Within PET-OMAD-S (machine-learned potential), Ga₂AlP₃ in Imm2, no. 44 is found to have a volume of the conventional unit cell of 242.7 Å³ and a number of formula units Z of 2.
BaAgMgF₆ in C2/m, no. 12 was studied in r2SCAN meta-GGA, where its unit cell volume (Z = 4) equals 533.9 Å³.
Within r2SCAN meta-GGA, Ir₂Ta in Pnma, no. 62 is found to have a conventional cell volume (Z = 4) of 183.4 Å³.
Cd₆HgS₃Te₄ in R3m, no. 160 was studied in DFT (PBEsol), where its cell volume V (hexagonal axes, Z = 3) equals 1261 Å³ and its volume per atom equals 30.02 Å³.
Within vdW-DF-cx, BiScOS2 in P4/nmm is found to have a conventional cell volume of 190.6 Å³ and a number of atoms in the cell of 10.
Within DFT (PBEsol), Sr₂IrPt in R3m, no. 160 is found to have a unit-cell volume (hexagonal axes) of 392.4 Å³ and a number of atoms in the cell of 12.
Within DFT (PBE), BST50 (BaSrTi₂O₆) in Fm-3m, no. 225 is found to have a cell volume of 506.0 Å³ and a number of atoms in the cell of 40.
TaNbO₅ in P2/m, no. 10 was studied in PET-OMat-S (machine-learned potential), where its cell volume V (14 atoms) equals 179.2 Å³.
Within r2SCAN meta-GGA, tetrapalladium sulfide (Pd₄S) in P-42₁c, no. 114 is found to have a unit cell volume of 149.0 Å³ and a number of atoms in the cell of 10.
Within MACE-MPA-0 (machine-learned potential), SnSiO₄ in Cc, no. 9 (remark: doubtful: it relaxed to a cell whose proportions differ from the given one's by over 8%) is found to have a volume of the conventional unit cell of 444.6 Å³, a number of atoms in the cell of 24 and a volume per atom of 18.52 Å³.
C₁₂As₄N₁₂BrF₃₁ in P1, no. 1 was studied in HSE06+D3, where its cell volume equals 834.6 Å³ and its number of atoms in the cell equals 60.
Within HSE12, V₆WSi in Pm-3, no. 200 is found to have a unit cell volume of 106.0 Å³ and a number of atoms in the cell of 8.
lead bromide (PbBr₂) in P3m1, no. 156 was studied in rVV10, where its conventional cell volume (Z = 3) equals 319.3 Å³ and its volume per atom equals 35.47 Å³.
La₄HfZr₃Ge₄ in C2/m, no. 12 was studied in HSE06 hybrid DFT, where its unit cell volume (24 atoms) equals 612.4 Å³.
CaInCrS₄ in Imma, no. 74 was studied in r2SCAN meta-GGA, where its cell volume V equals 637.8 Å³, its number of formula units Z equals 4 and its volume per atom equals 22.78 Å³.
Within r2SCAN meta-GGA, Ti₃Si in Pm-3m, no. 221 is found to have a unit cell volume of 62.09 Å³ and a number of formula units Z of 1.
LaScPd in P4/nmm, no. 129 was studied in r2SCAN meta-GGA, where its volume of the unit cell (Z = 2) equals 151.3 Å³.
Hf₄Nb₄Mo in I4/mmm, no. 139 was studied in PET-OMAD-S (machine-learned potential), where its unit cell volume (18 atoms) equals 339.9 Å³.
Within rev-vdW-DF2, NbW₂MoSe₈ in Pmm2, no. 25 is found to have a unit-cell volume of 250.0 Å³ and a number of atoms in the cell of 12.
Within PET-OMat-S (machine-learned potential), potassium tantalate (KTaO₃) in Pm-3m, no. 221 is found to have a unit cell volume (Z = 1) of 65.29 Å³.
Au₂AgIn in I-4m2, no. 119 was studied in r2SCAN meta-GGA, where its cell volume (8 atoms) equals 146.8 Å³ and its volume per atom equals 18.35 Å³.
V2Pt3Zn in P4/mmm was studied in PET-OMat-S (machine-learned potential), where its cell volume V equals 86.50 Å³ and its number of formula units Z equals 1.
ZnBi₂Se₄ in R-3m, no. 166 was studied in PBE+D3(BJ), where its unit-cell volume (hexagonal axes, 21 atoms) equals 531.3 Å³.
Within r2SCAN meta-GGA, CsLiGeF6 in C2 is found to have a volume of the conventional unit cell of 298.3 Å³ and a number of formula units Z of 2.
ZrNiCuSi₂ in I-4m2, no. 119 was studied in HSE06 hybrid DFT, where its conventional cell volume equals 138.6 Å³, its number of formula units Z equals 2 and its volume per atom equals 13.86 Å³.
CdSn4Te5 in I4 was studied in DFT (PBEsol), where its unit cell volume equals 603.7 Å³, its number of atoms in the cell equals 20 and its volume per atom equals 30.18 Å³.
FePtNi in Imm2, no. 44 was studied in BLYP, where its volume of the conventional unit cell equals 81.89 Å³ and its number of atoms in the cell equals 6.
La₅Lu₃Hf₈O₂₈ in R32, no. 155 was studied in r2SCANh, where its volume of the unit cell (hexagonal axes, 132 atoms) equals 1808 Å³.
B1 strontium telluride was studied in r2SCAN meta-GGA, where its cell volume V (Z = 4) equals 301.1 Å³ and its volume per atom equals 37.64 Å³.
CaGeO3 in C2/c was studied in r2SCANh, where its unit cell volume (Z = 8) equals 532.8 Å³.
Within r2SCAN meta-GGA, Mn2AlC in R-3m is found to have a unit cell volume (hexagonal axes, Z = 3) of 135.6 Å³ and a volume per atom of 11.30 Å³.
Within r2SCAN meta-GGA, Hf₆Co₈Be₁₅ in Fm-3m, no. 225 is found to have a volume of the unit cell of 1300 Å³, a number of formula units Z of 4 and a volume per atom of 11.21 Å³.